DFT results

Compound, Space group, Case, Method, Remark, Result
C2H7NS, #9, -, HSE06, -, calculated band gap Eg 4.86 eV
beta-Ga2O3, #12, Ga vacancy paired with Ge incorporated on the Ga sublattice (V_Ga–Ge_Ga), HSE06, the host may rearrange around v_Ga(-2); v_Ga can rearrange into a lower defect, complex binding energy (positive if bound) for Fermi energy at mid-gap 1.73 eV
Ca3V2O3S4, #173, 600 K, r2SCAN, -, intragranular κ_lat along the a axis (grain size 100 nm) 0.81 W/m·K; b-axis κph within one 100 nm crystallite 0.81 W/m·K; intragrain lattice thermal conductivity along c for a grain size of 100 nm 1.2 W/m·K
Hf4ScGaN2, #187, -, LDA, -, DOS within ~0.2 eV of EF 0.590 states/eV per atom
Cs4Pb3F10, #139, -, HSE06 with spin-orbit coupling, -, "spin splitting at the bottom of the conduction band with the HSE06 hybrid functional 0.000 meV; bandgap calculated using HSE06 with SOC 3.09 eV; HSE06 spin-splitting energy ΔE at the VBM 0.000 meV; linear spin-splitting coefficient at the valence band maximum (HSE06) 0.00 eV Å; linear spin-splitting coefficient at the conduction band minimum (HSE06) 0.00 eV Å; HSE06 lowest direct band gap minus fundamental band gap, both including spin–orbit coupling 0.00 eV"
Ca3YB24, #65, -, r2SCAN, -, calculated band gap Eg 0.00 eV
Ca2Ga2S5, P-3m1, -, DD-r2SCANH, -, calculated band gap Eg 2.43 eV
Ni8PtGe2, #71, -, r2SCAN, -, net μ_spin (SOC) 0.00 μB per formula unit
chalcopyrite CuAlSe2, -, -, r2SCAN, -, mean coefficient of linear thermal expansion at 100 K 4.6 ×10⁻⁶ K⁻¹; mean coefficient of linear thermal expansion at 200 K 7.8 ×10⁻⁶ K⁻¹; mean coefficient of linear thermal expansion at 300 K 8.8 ×10⁻⁶ K⁻¹; mean coefficient of linear thermal expansion at 400 K 9.2 ×10⁻⁶ K⁻¹; mean coefficient of linear thermal expansion at 500 K 9.4 ×10⁻⁶ K⁻¹; mean coefficient of linear thermal expansion at 700 K 9.6 ×10⁻⁶ K⁻¹
C8H6ClN3O2S4, #2, -, r2SCAN+rVV10, -, electron effective mass 5.40 mₑ
NbSn2, #70, at 1 GPa, r2SCAN, -, first-shell Sn bond distance (max.) 3.646 angstrom; (V − V0)/V0 -0.935 %
LuYTe3, #5, -, r2SCAN+rVV10, -, mean Bader effective charge QB of Lu 1.80 e; mean Bader effective charge QB of Y 1.86 e; mean Bader effective charge QB of Te -1.22 e